With MACE-MPA-0 (machine-learned potential), we obtain for CN2Sn in No. 194 a unit cell volume of 133.9 Å³, a number of formula units Z of 2 and a volume per atom of 16.74 Å³. With r2SCAN meta-GGA, we obtain for CInTa2 in No. 194 a unit cell volume of 256.2 Å³ and a number of formula units Z of 4. With SevenNet-l3i5 (machine-learned potential), we obtain for CrMoN4W2 in No. 8 a conventional cell volume (Z = 2) of 157.4 Å³. Calculations on AlB2-type B2V with DFT (PBE) yield a unit cell volume of 23.57 Å³ and a number of atoms in the cell of 3. With r2SCAN meta-GGA, we obtain for BaCuKSe4Sn in No. 23 a volume of the conventional unit cell (16 atoms) of 432.3 Å³ and a volume per atom of 27.02 Å³. With rev-vdW-DF2, we obtain for OPb2S in No. 115 a unit cell volume of 90.92 Å³, a number of formula units Z of 1 and a volume per atom of 22.73 Å³. Calculations on Pb7S4Se3 in No. 166 with SevenNet-0 (machine-learned potential) yield a cell volume V (hexagonal axes) of 1191 Å³ and a number of atoms in the cell of 42. With MACE-MPA-0 (machine-learned potential), we obtain for Y3GaSe4S2 in P1 a unit cell volume (Z = 2) of 507.5 Å³ and a volume per atom of 25.38 Å³. Calculations on BaBiK in No. 189 with r2SCAN meta-GGA yield a cell volume V of 386.5 Å³, a number of atoms in the cell of 9 and a volume per atom of 42.94 Å³. Calculations on Ce3SbSe2 in No. 164 with r2SCAN meta-GGA yield a unit cell volume of 178.2 Å³ and a number of formula units Z of 1. Calculations on CrC6O6 in Pnma with revTPSS (remark: it relaxed far from the starting structure) yield a unit cell volume of 1199 Å³ and a number of atoms in the cell of 52. Calculations on Ac3Al4Sn2 in No. 12 with r2SCAN meta-GGA yield a unit cell volume of 517.3 Å³, a number of formula units Z of 2 and a volume per atom of 28.74 Å³.